HSE06 predicts that Y6RuI10(0 1 0) surface in P-1, no. 2 (I termination above I and YI, from the bulk band edges) has a surface ionization potential of 4.26 eV. r²SCAN gives the (110) surface of CuMg2InS4 in I-42m (ending in CuInS2 over S, from the bulk band edges) a surface ionization potential of 5.67 eV. r²SCAN predicts that SrRh2O6(10-11) surface in P-31m, no. 162 (2 O termination above Rh, from the bulk band edges) has a surface ionization potential of 5.89 eV. r2SCAN+U gives the (011) surface of LaNiO2(O2) in P-1 (ending in half a plane of O over O and LaNi, from the bulk band edges) a surface ionization potential of 5.67 eV. HSE06 predicts that the (001) surface of GdAlO3 perovskite in Pnma (ending in 2 O over O, from the bulk band edges) has a surface ionization potential of 7.46 eV. rMS-RPBEl gives the (001) surface of InGaAl2O6 in C2/c (10.4 Å film) a surface ionization potential of 6.75 eV. r²SCAN predicts that Zr2Ni2GaBi(1 0 1) surface in I-42d, no. 122 (ZrBi termination above Ni and ZrGa, from the bulk band edges) has a surface ionization potential of 4.34 eV. HSE06 gives Ba3Cu3Sc4O12(1 0 0) surface in I4/mcm, no. 140 (2 O termination above Ba, from the bulk band edges) a surface ionization potential of 5.57 eV. HSE06 gives ordered ZnSe0.5S0.5(01-12) surface in P3m1, no. 156 (half a layer of Zn termination above Se, from the bulk band edges) a surface ionization potential of 6.43 eV. r²SCAN gives the (100) surface of Cs2CuAuCl2Br4 in I4/mmm (7.5 Å film) a surface ionization potential of 6.18 eV. HSE06 predicts that the (100) surface of FeHfSbO6 in P42nm (ending in 3 O over FeHfSb, from the bulk band edges) has a surface ionization potential of 9.03 eV. revTPSS predicts that a sheet of FeC6Sn2N6 in P-3 (1 layer) has a surface ionization potential of 5.52 eV. HSE12s predicts that a (100) surface slab of TlCu3Se2 (about 14 Å thick, with sulfur in place of the outermost selenium) has an ionization potential of 4.46 eV. r2SCAN+rVV10 gives CrPSe3S(0 0 1) surface in C2/m, no. 12 (2 Se termination above Se, from the bulk band edges) a surface ionization potential of 5.65 eV. r2SCAN+rVV10 predicts that the (111) surface of BiScO3 in C2/c has a surface ionization potential of 5.51 eV. HISS+SOC gives the (11-20) surface of Pb3SnS3Se in R3m (6.3 Å film) (remark: doubtful: the cell's symmetry or starting geometry may have kept it from a lower structure) a surface ionization potential of 4.85 eV.